Simulation summary

[r2SCAN+rVV10] InZnSbTe (20-1) surface (Cc): surface energy = 0.51 J/m2
[DFT-r2SCAN] GaPtPdNi (Pmmm): states at Fermi level with spin-orbit coupling = 0.58 per eV per atom
[DFT-HSE06] Mg6Se5S (P31m): calculated band gap = 3.75 eV
[DFT-r2SCAN] Sr3Al3NbSi2O14 (P321), at 600 K: median free path (heat carriers) = 4.5 nm, median speed (heat carriers) = 2.9 km/s, median lifetime (heat carriers) = 1.5 ps